Calculated properties

| Formula | Symmetry | Case | Theory | Result | lab value |
|---|---|---|---|---|---|
| SbAt₃ | No. 148 | antimony-site germanium, 12.5% Ge | TASK | computed width of the largest electronic gap close to E_F 2.222 eV; computed HOMO-LUMO gap 0.000 eV | - |
| MgY₆Te₈ | No. 225 | - | r2SCAN+rVV10 | formation energy from the elements -1.54 eV atom⁻¹ | - |
| AuNi₄Lu | No. 216 | on the lattice of HfNi4Au | HSE | lowest Γ-point phonon frequency excluding acoustic modes (imaginary reported as negative) 122.9 cm^-1 | - |
| Sn₃P₂Se₆ | No. 147 | - | r2SCAN+rVV10 | real dielectric function ε_1(633 nm) 14; imaginary part of the relative permittivity at 633 nm 9.1 | - |
| ZrPdTe₂ | No. 156 | - | r2SCAN+rVV10 shifted to the HSE06 gap | index of refraction at 589 nm for light polarized perpendicular to the c-axis 4.50; real part of the refractive index for E ∥ c at 589 nm 3.55 | - |
| BiInZr₄ | No. 65 | +1% biaxial strain in the (100) plane | MACE-MPA-0 (machine-learned potential) | E(ε) − E(0) 2.592 meV per atom; mean in-plane stress (negative in compression) 1.765 GPa | - |
| ZnRh₉Mg₂ | No. 123 | - | r²SCAN | g(E_F) 1.11 per eV per atom | - |
| Rb2PbUS4 | P2/m | - | r2SCAN+rVV10 | E_above_hull 0.0 meV per atom; cohesion energy 4.35 eV atom⁻¹; mass density 5.34 g/cm3; formation energy per atom including spin-orbit coupling -1.433 eV atom⁻¹ | - |
| L10 FePt | P4/mmm | - | SevenNet-0 (machine-learned potential) | lowest Γ-point phonon frequency excluding acoustic modes (imaginary reported as negative) 98.21 cm^-1 | - |
| Rb2WSe4 | Pnma | - | r2SCAN+rVV10 | effective electron mass in the b direction 0.62 m₀; electron effective mass along c 1.4 m₀; electron mass parallel to the a-axis 1.7 m₀ | - |
| AcPdTeO6 | P-31c | - | r²SCAN | 5s-projected electron count per Te site in the occupied bands 0.7; centre of gravity of the occupied Te 5s states with respect to the top of the valence band -10.44 eV; 5p-projected electron count per Te site in the occupied bands 1.2; centre of gravity of the occupied Te 5p states with respect to the top of the valence band -6.67 eV; 2p-projected electron count per O site in the occupied bands 4.9; centre of gravity of the occupied O 2p states with respect to the top of the valence band -3.88 eV | - |
| γ-AlTi | - | - | r²SCAN | mass density 3.86 g/cm3; cohesion energy 4.58 eV atom⁻¹; DOS at E_F 0.76 per eV per atom | AlTi (L1_0, P4/mmm): cohesive energy 4.51 eV per atom; AlTi (γ, tetragonal, P4/mmm): density 3.84 g/cm³ |